* CsLiNb2O6 in P-3: r²SCAN mass per unit volume 4.12 g cm⁻³, E_compound − E_competing phases 34 meV atom⁻¹, cohesive energy per atom 5.95 eV atom⁻¹
* NaCuZnTe2 in P3m1: r²SCAN+rVV10 mass per unit volume 5.54 g cm⁻³, cohesive energy per atom 2.91 eV atom⁻¹
* LuIr2 in Fd-3m: r²SCAN mass per unit volume 17.88 g cm⁻³, E_compound − E_competing phases 22 meV atom⁻¹, cohesive energy per atom 7.07 eV atom⁻¹, DOS at the Fermi level 0.55 per eV per atom
* CsNaHfF6 in P4/nmm: r²SCAN mass per unit volume 4.28 g cm⁻³, E_compound − E_competing phases 27 meV atom⁻¹, cohesive energy per atom 5.15 eV atom⁻¹
* V2Mn4BeB2 in I4/mcm: r²SCAN mass per unit volume 6.34 g cm⁻³, E_compound − E_competing phases 150 meV atom⁻¹, cohesive energy per atom 4.57 eV atom⁻¹, DOS at the Fermi level 0.43 per eV per atom
* Zn2GaTaN4 in I-42m: r²SCAN mass per unit volume 7.45 g cm⁻³, E_compound − E_competing phases 22 meV atom⁻¹, cohesive energy per atom 4.77 eV atom⁻¹
* ordered Rb0.5K0.5I in Fm-3m: r²SCAN+rVV10 mass per unit volume 3.93 g cm⁻³, E_compound − E_competing phases 25 meV atom⁻¹, cohesive energy per atom 2.84 eV atom⁻¹
* BaGdFe2O5 in Pmma: r²SCAN+U mass per unit volume 6.78 g cm⁻³
* SrNi in Cmcm: r²SCAN mass per unit volume 4.71 g cm⁻³, cohesive energy per atom 3.18 eV atom⁻¹, DOS at the Fermi level 0.55 per eV per atom
* Cs2LiCrBr6 in P-3m1: r²SCAN+rVV10 mass per unit volume 4.39 g cm⁻³, E_compound − E_competing phases -19 meV atom⁻¹, cohesive energy per atom 3.25 eV atom⁻¹
* NaLi2VO4 in I-42m: r²SCAN+rVV10 mass per unit volume 2.86 g cm⁻³, E_compound − E_competing phases 10 meV atom⁻¹, cohesive energy per atom 5.09 eV atom⁻¹
* IrTlGe in P4/nmm: r²SCAN+rVV10 mass per unit volume 11.32 g cm⁻³, E_compound − E_competing phases 158 meV atom⁻¹, cohesive energy per atom 4.73 eV atom⁻¹, DOS at the Fermi level 0.31 per eV per atom
* Li2Y2MoO5 in C2/c: r²SCAN+U mass per unit volume 4.69 g cm⁻³, E_compound − E_competing phases 191 meV atom⁻¹
* V4BeGeC2 in P-6m2: r²SCAN mass per unit volume 5.75 g cm⁻³, E_compound − E_competing phases 111 meV atom⁻¹, cohesive energy per atom 5.60 eV atom⁻¹, DOS at the Fermi level 0.72 per eV per atom
* PbCr2Se4 in P2/m: r²SCAN+rVV10 mass per unit volume 6.26 g cm⁻³, cohesive energy per atom 3.79 eV atom⁻¹, DOS at the Fermi level 0.014 per eV per atom
* LaRh2Si2 in I4/mmm: r²SCAN mass per unit volume 7.56 g cm⁻³, E_compound − E_competing phases -62 meV atom⁻¹, cohesive energy per atom 5.95 eV atom⁻¹, DOS at the Fermi level 0.50 per eV per atom